Crystal  Space group  Case  Method  Remark  Result
Co3AuAl4  P4/mmm  -  r²SCAN  -  electric field gradient Vzz at Al -0.46 ×10²¹ V/m²; EFG asymmetry parameter η at the Al site 0.21; abs(CQ) for Al 1.63 MHz; highest pure quadrupole resonance frequency of aluminum 0.486 MHz
delafossite AgRhO2  R-3m, No. 166  -  r2SCAN with spin–orbit coupling  The undoped crystal's own electrons and holes change the coefficient by 10 μV/K or more up to 10¹⁸ per cm³ at 600 K and up to 10¹⁹ at 900 K, and the second set's often at heavier doping and lower temperature too. Those values, of which some even have their sign reversed, hang on the gap, and on giving electrons and holes the same relaxation time. r2SCAN usually makes a gap too narrow. HSE06 gives these bands a gap of 2.12 eV  intrinsic electrical conductivity in the a direction divided by the relaxation time at 600 K 0.0078 ×10¹⁸ per Ω m s; intrinsic electrical conductivity in the a direction divided by the relaxation time at 900 K 0.22 ×10¹⁸ per Ω m s; intrinsic c-axis conductivity per unit relaxation time (σc/τ) at T = 600 K 0.0086 ×10¹⁸ per Ω m s; intrinsic c-axis conductivity per unit relaxation time (σc/τ) at T = 900 K 0.24 ×10¹⁸ per Ω m s
Zr3Ru4In  R-3m  -  r²SCAN  metallic, and in good metals electrons carry most of the heat  bulk modulus divided by modulus of rigidity 2.17; longitudinal elastic wave velocity (vl) 5.68 km s⁻¹; transverse wave speed cT 3.03 km s⁻¹; average sound speed v_avg 3.39 km s⁻¹; characteristic Debye temperature Θ 392 K; κ_min 0.99 W/(m·K)
Cu2ZnSiS4  Pc  -  r²SCAN  -  ΔHf -0.7 eV per atom
DyCuPb  P6_3mc, No. 186  -  r²SCAN  -  average volume of dysprosium atoms by Bader partitioning 17.9 Å^3; average volume of copper atoms by Bader partitioning 18.2 Å^3; average volume of lead atoms by Bader partitioning 30.5 Å^3
Y8GaP3Se4  R-3m, No. 166  neutral Se antisite on the P site, 32 atoms per supercell  r²SCAN  -  average DOS within approximately ±0.4 eV of the Fermi level 0.297 states/eV per atom
Lu3HfZn2Al6  R3m  -  PET-OMat-S (machine-learned potential)  without LO-TO splitting  highest optical phonon frequency at Γ 412 cm^-1
Sc6Si2BiSe3  C2/m, No. 12  -  r²SCAN  -  Sc 3d orbital occupancy per atom 1.8; scandium 3d band centre (filled states only, Fermi level at zero) -2.63 eV; Si 3p orbital occupancy per atom 3.4; silicon 3p band centre (filled states only, Fermi level at zero) -1.97 eV; Bi 6s orbital occupancy per atom 1.6; bismuth 6s band centre (filled states only, Fermi level at zero) -11.43 eV
C9H5BrO2  P21  -  r2SCAN+rVV10  -  mean Bader charge on carbon atoms 0.21 e; mean Bader charge on hydrogen atoms 0.11 e; mean Bader charge on oxygen atoms -1.20 e; mean Bader charge on bromine atoms -0.10 e
Sc2Mg2Cu3  R-3m, No. 166  -  r²SCAN  -  interband ε2 at 0.5 eV 86; interband ε2 at 0.75 eV 58; interband ε2 at 1 eV 47; interband ε2 at 1.25 eV 30; interband ε2 at 1.5 eV 17; interband ε2 at 2 eV 12
CaAg3Ga2  Cmmm  -  r²SCAN  -  mean Bader charge on calcium atoms 1.43 e; mean Bader charge on silver atoms -0.44 e; mean Bader charge on gallium atoms -0.06 e
Sn2O(CN2)  Pccn, No. 56  substitutional Sb impurity at the Sn site  r2SCAN with HSE06 band edges  further charges may be stable  ZPL for capture of a valence-band hole (initial charge state -3) 1.38 eV; dFC (hole capture, initial charge state -3) 0.50 eV; average phonon energy ⟨ħω⟩ for hole trapping at a defect of charge -3 49 meV; classical hole capture barrier (q = -3) 0.39 eV; peak emission energy Eem for hole capture at charge -3 (if radiative) 0.88 eV; luminescence band width at 300 K for capture of a hole by the defect with charge -3 0.43 eV
K2SrCdBi2  Pmc2_1, No. 26  -  r2SCAN+rVV10  -  conduction-band effective mass along c 0.043 m₀; me* along a 0.044 m₀; electron m* (∥ b) 0.097 m₀
Hf7ZrO16  P1, No. 1  electrons  HSE06 with spin–orbit coupling  -  Seebeck coefficient (1e+18 cm⁻³ doping, 600 K) -751 μV K⁻¹; Seebeck coefficient (1e+19 cm⁻³ doping, 600 K) -553 μV K⁻¹; Seebeck coefficient (1e+20 cm⁻³ doping, 600 K) -356 μV K⁻¹; Seebeck coefficient (1e+21 cm⁻³ doping, 600 K) -166 μV K⁻¹
Ca2Hf3O8  C2/m, No. 12  electrons  r2SCAN with spin–orbit coupling  -  (PF/τ)_max (300 K) 5.9 ×10¹⁰ W/(m K² s); (PF/τ)_max (600 K) 20 ×10¹⁰ W/(m K² s); (PF/τ)_max (900 K) 36 ×10¹⁰ W/(m K² s)
PtCuNi2  P4/mmm, No. 123  -  r2SCAN+rVV10  -  volume per atom 12 Å³/atom
CaV2O6  C2/c, No. 15  at T = 300 K  r²SCAN  -  phonon frequency at 50% of cumulative κ_lat (grain size 100 nm) 117 cm^-1; phonon frequency at 90% of cumulative κ_lat (grain size 100 nm) 735 cm^-1
Hg3PaSe2F6  C2/m  -  r2SCAN+rVV10  -  electron effective mass m* 7.50 m₀
Li5Mn2Fe3O10  P-1  -  r2SCAN+U  -  convex hull distance ΔE_hull 40 meV/atom; calculated density 4.27 g/cm³
BaIrZn2Al  P4/mmm, No. 123  -  r²SCAN  -  absorption cross section per unit volume of a small sphere in water from 400 to 700 nm 8.5 μm²/μm³; absorption cross section per unit volume of a small sphere in water from 700 to 1350 nm 4.0 μm²/μm³
GdSeO3Cl  Pnma, No. 62  substitutional N impurity at the O site (2-fold site), site fraction 1/12  HSE  -  theoretical widest gap in the density of states around EF 2.884 eV; theoretical E_LUMO − E_HOMO 2.595 eV; cell spin magnetic moment 29 Bohr magnetons; largest local spin magnetic moment μ_spin 6.946 Bohr magnetons
TiSi deposited on ZnO(000-1)  -  -  r²SCAN  -  specific interfacial energy -1.28 J/m^2
Cu2HgSnTe2S2  Fmm2, No. 42  -  r2SCAN+rVV10  -  sulfur 3p band centre (filled states only, Fermi level at zero) -4.14 eV
CeRhIn5  P4/mmm, No. 123  -  r²SCAN  -  resistivity × MFP, worst axis 35.2 ×10⁻¹⁶ Ω m²